First-principles data

At the DFT (r2SCAN) level, Cs2CaMn2Te4 (#12) (+1.6% biaxial strain parallel to (010)) shows a longest distance from Te to its first shell of neighbours of 2.797 Å and a strain normal to the (010) plane of -0.859 %.
At the r2SCAN+rVV10 level, Ge2TeSe6 (#12) (+0.8% biaxial strain parallel to (010)) shows a longest distance from Te to its first shell of neighbours of 2.793 Å and a strain normal to the (010) plane of -0.377 %.